Formula	Symmetry	Method	Remark	Result
PbCdZn2Se4	P3m1	SCAN	-	conventional cell volume 219.7 Å³; number of formula units Z 1; volume per atom 27.46 Å³
LaZr4S8	R-3m	r²SCAN	-	cell volume (hexagonal axes, Z = 3) 946.9 Å³
CdPbSeTe	Pmm2	PET-OMat-S+D3(BJ) (machine-learned potential)	-	conventional cell volume (4 atoms) 148.8 Å³
Hf5Se6Te4	Cm	rVV10	-	unit cell volume (30 atoms) 853.5 Å³; volume per atom 28.45 Å³
rock salt silver(I) iodide	-	AM05	-	unit-cell volume (8 atoms) 217.5 Å³
Pb3SnZn2Te6	P3m1	PET-OMat-S (machine-learned potential)	-	conventional cell volume 389.0 Å³; number of atoms in the cell 12
GeV2C2Sn	P3m1	HSE06	-	unit cell volume 96.72 Å³; number of formula units Z 1; volume per atom 16.12 Å³
BiInO2S	P4mm	SevenNet-l3i5 (machine-learned potential)	-	cell volume V (Z = 1) 93.22 Å³
In2TeS	Ima2	PBE	-	cell volume (16 atoms) 487.7 Å³
FeMn3B2	Fmm2	HSE06	-	conventional cell volume 200.1 Å³; number of formula units Z 4
Y3Cu3Zn8	Immm	r²SCAN	-	unit cell volume 471.8 Å³; number of atoms in the cell 28; volume per atom 16.85 Å³
Mo2GeC	P3m1	PBE	-	unit-cell volume 64.42 Å³; number of atoms in the cell 4
LiAgVO4	Imma	r²SCAN	-	cell volume V 322.0 Å³; number of formula units Z 4
Ag6CdGa	P4/mmm	HSE06	-	unit-cell volume (8 atoms) 142.6 Å³; volume per atom 17.83 Å³
CuPS	C2/c	HSEsol	-	unit cell volume 418.8 Å³; number of atoms in the cell 24
La2Ni4ZnGe3	P4mm	PBEsol	-	unit-cell volume (Z = 1) 168.8 Å³; volume per atom 16.88 Å³
Mn2Fe2Pt5Ni7	P2	r²SCAN	-	unit cell volume 204.1 Å³; number of atoms in the cell 16
rubidium hexafluorohafnate(IV)	Fm-3m	r²SCAN+U	-	unit-cell volume (Z = 4) 680.8 Å³
Ba3SrCu4Sb4	C2/m	HSE06	-	volume of the unit cell 688.6 Å³; number of formula units Z 2
La4Co2Cu	Cmcm	r²SCAN	-	unit cell volume (Z = 4) 735.6 Å³
berthierite (FeSb2S4)	Pnma	revPBE+D3	D3 may have made this false	cell volume 557.2 Å³; number of formula units Z 4; volume per atom 19.90 Å³
InAl4BAs6	P3m1	SevenNet-0 (machine-learned potential)	-	volume of the unit cell 273.3 Å³; number of atoms in the cell 12
Rh2GaGe2	P-3m1	r²SCAN	-	unit-cell volume 78.75 Å³; number of formula units Z 1; volume per atom 15.75 Å³
Hg2SSe	P3m1	PBEsol	-	unit cell volume 109.1 Å³; number of formula units Z 1